Simulation summary

1. Ca<sub>4</sub>(SeO<sub>3</sub>)Se<sub>3</sub> [R3m]: optB86b-vdW mean atomic volume 20.3 Å³ per atom